| Crystal | Space group | Method | Result |
|---|---|---|---|
| As2 Ca1 Mg2 | P$\bar{3}$m1 | r²SCAN with spin–orbit coupling | intrinsic Seebeck coefficient at 900 K with DOS scattering 249 μV/K |
| NaMgAs | P4/nmm | r²SCAN with spin–orbit coupling | intrinsic Seebeck coefficient at 900 K with DOS scattering -883 μV/K |
| Ag1 S3 Sn2 Te1 | R$\bar{3}$m | HSE06 with spin–orbit coupling | intrinsic Seebeck coefficient at 300 K with DOS scattering -753 μV/K; intrinsic Seebeck coefficient at 600 K with DOS scattering -350 μV/K; intrinsic Seebeck coefficient at 900 K with DOS scattering -226 μV/K |
| Ca3 N6 W2 | I4/mmm | HSE06 with spin–orbit coupling | intrinsic Seebeck coefficient at 600 K with DOS scattering -24 μV/K; intrinsic Seebeck coefficient at 900 K with DOS scattering -44 μV/K |
| chalcopyrite lithium indium telluride | I$\bar{4}$2d | r²SCAN with spin–orbit coupling | intrinsic Seebeck coefficient at 900 K with DOS scattering -462 μV/K |
| Ag3 Se2 Ta1 Te2 | Cmm2 | r²SCAN with spin–orbit coupling | intrinsic Seebeck coefficient at 900 K with DOS scattering 736 μV/K |
| Cl2 La3 Si3 | C2/m | HSE06 with spin–orbit coupling | intrinsic Seebeck coefficient at 300 K with DOS scattering -22 μV/K; intrinsic Seebeck coefficient at 600 K with DOS scattering -33 μV/K; intrinsic Seebeck coefficient at 900 K with DOS scattering -34 μV/K |
| As1 Nd1 O1 Ru1 | P4/nmm | HSE06 | intrinsic Seebeck coefficient at 300 K with DOS scattering -1 μV/K; intrinsic Seebeck coefficient at 600 K with DOS scattering -9 μV/K; intrinsic Seebeck coefficient at 900 K with DOS scattering -17 μV/K |